First-principles data

r2SCANh gives Ca$_{5}$Ta$_{4}$O$_{15}$ [P$\bar{3}$c1] an electronic permittivity of 4.06, a lowest optical vibration at Γ of -119 cm⁻¹ and a highest vibration at Γ, with the longitudinal shift of 945 cm⁻¹.

HSE06 predicts that an O-on-N substitution in Ca$_{3}$BN$_{3}$ [P4/mmm] (Wyck. 1c, x/a = 0.5, y/b = 0.5, z/c = 0) has a transition level above valence band (+1/0) of 1.30 eV and a transition level below conduction band (+1/0) of 0.02 eV.

r2SCAN predicts that KBePaS4 [P21/m] has an energy above hull of 43 meV/atom, a cohesive energy of 4.87 eV/atom, a density of 4.21 g/cm³ and a formation energy with spin-orbit coupling of -1.612 eV/atom.

r2SCAN gives Hf2TiRh3 [P-3m1] a states at the Fermi level of 1.09 per eV per atom.

r2SCAN predicts that Ba3Ge6O12N2 [P-3] (at 300 K) has a lattice thermal conductivity within one 100 nm grain (a) of 1.7 W/(m K), a lattice thermal conductivity within one 100 nm grain (b) of 1.7 W/(m K) and a lattice thermal conductivity within one 100 nm grain (c) of 0.93 W/(m K).

HSE06 predicts that Ga$_{3}$Al$_{2}$N$_{2}$P$_{3}$ [Cm] (remark: doubtful: it includes the strain energy of another functional's geometry) has an energy of formation of -0.55 eV per atom.

r2SCAN+U predicts that MnTi$_{3}$V$_{2}$(PO$_{4}$)$_{6}$ [R3] has an elastic constant (C15) of -1.9 GPa.

r2SCAN with spin–orbit coupling predicts that conduction-band electrons in inverse perovskite Ba$_{3}$SiO (remark: The undoped crystal's own electrons and holes change the coefficient by 10 μV/K or more up to 10¹⁹ per cm³ at 600 K and up to 10¹⁹ at 900 K, and the second set's often at heavier doping and lower temperature too. Those values hang on the gap, and on giving electrons and holes the same relaxation time. r2SCAN usually makes a gap too narrow. HSE06 gives these bands a gap of 0.60 eV) has a Seebeck coefficient at 600 K (doping 1e+18 per cm³) of -190 μV/K, a Seebeck coefficient at 600 K (doping 1e+19 per cm³) of -320 μV/K, a Seebeck coefficient at 600 K (doping 1e+20 per cm³) of -171 μV/K and a Seebeck coefficient at 600 K (doping 1e+21 per cm³) of -72 μV/K.

r2SCAN predicts that Ba6Sr2RhPt [Fm-3m] has a unscreened plasma energy of free electrons of 2.45 eV, a lowest plasmon of 5.32 eV, a plasmonic quality −ε1/ε2 at 633 nm of 0.26, a sunlight absorbed by an opaque piece of 48 %, a daylight through a 10 nm film of 45 % and a mean interband ε2 from 800 to 2500 nm of 21.

r2SCAN+rVV10 gives C$_{7}$H$_{5}$I$_{2}$O$_{2}$Re [C2/m] a field gradient Vzz (Re) of 46.0 ×10²¹ V/m², a field gradient's asymmetry (Re) of 0.85, a quadrupole coupling size (Re) of 2158 MHz, a highest NQR line (Re) of 585 MHz, a field gradient Vzz (O) of -0.61 ×10²¹ V/m² and a field gradient's asymmetry (O) of 0.70.

r2SCAN gives Ti$_{2}$SiO$_{6}$ [P$\bar{1}$] an energy of formation of -3.19 eV per atom.

HSE06 predicts that Ag$_{3}$As$_{11}$ [Cm] (+2% biaxial strain parallel to (001), zero out-of-plane strain) has a calculated smallest direct gap of 1.294 eV and an energy relative to the unstrained cell of 5.341 meV/atom.